{"compound": "WO2Cl2", "space_group": "Pmc2_1", "system": "substitutional N impurity at the O site (NO), Wyck. 2a, frac. coords. 0 0.49 0.48", "method": "HSE06", "(3+/2+) thermodynamic transition level above the valence band edge [eV]": 0.76, "(3+/2+) thermodynamic transition level below the conduction band edge [eV]": 2.43, "(2+/+) thermodynamic transition level above the valence band edge [eV]": 1.46, "(2+/+) thermodynamic transition level below the conduction band edge [eV]": 1.74, "(+/−) thermodynamic transition level above the valence band edge [eV]": 1.54, "(+/−) thermodynamic transition level below the conduction band edge [eV]": 1.66}